Compound  Theory  Remark  Dielectric constant (electronic part)  ε$_s$
glassy (ZrO$_2$)$_{0.771}$(Nb$_2$O$_5$)$_{0.117}$(GeO$_2$)$_{0.056}$(TeO$_2$)$_{0.056}$  r²SCAN+rVV10  a learned potential made the glass  4.69  21.0
glassy Ge$_{48}$Se$_5$S$_{47}$  r²SCAN+rVV10  a learned potential made the glass  9.41  18.1
glassy Si$_{19}$B$_{28}$C$_{53}$ (at.%, density 2.455 g/cm³)  r²SCAN+rVV10  a learned potential made the glass  10.0  13.2
glassy Ge$_{10}$Sb$_{29}$Se$_{61}$  r²SCAN+rVV10  a learned potential made the glass  9.46  23.9
glassy (HfO$_2$)$_{0.742}$(Al$_2$O$_3$)$_{0.151}$(Ta$_2$O$_5$)$_{0.107}$  r²SCAN+rVV10  a learned potential made the glass  4.13  17.9
glassy In$_{20}$Ge$_{17}$Te$_{63}$  r²SCAN+rVV10  a learned potential made the glass  14.7  28.6
amorphous B47N46C7 at 3.114 g/cm³  r²SCAN+rVV10  a learned potential made the glass; the glass is under strong stress  5.41  9.97
glassy (In$_2$O$_3$)$_{0.389}$(SnO$_2$)$_{0.333}$(ZnO)$_{0.278}$  r²SCAN+rVV10  a learned potential made the glass  4.44  15.8